Calculated properties

We ran r²SCAN on NiRhPt2 [I4/mmm] and found that its reflectance (450 nm) is 68 %, its reflectance (550 nm) is 75 %, its reflectance (633 nm) is 74 % and its reflectance (650 nm) is 74 %. When MgGa2SnAs4 [I-42m, No. 121] is calculated with r²SCAN, the density is 4.81 g/cm³, the energy above competing phases is 23 meV/atom and the cohesive energy is 3.18 eV/atom. When Y2PtNi [P4/mmm, No. 123] is calculated with r²SCAN, the density is 8.877 g/cm³, the mean distance to the nearest neighbour is 2.962 Å, the lattice constant a is 3.424 Å, the lattice constant c is 6.886 Å and the mean distance from the Pt site to its 8 nearest neighbours is 2.990 Å. When the (110) surface of Hf2ZrCo3 [P4/mmm] (8.8 Å film) is calculated with HSE12s (remark: doubtful), the net magnetic moment is 0.45 μB per atom.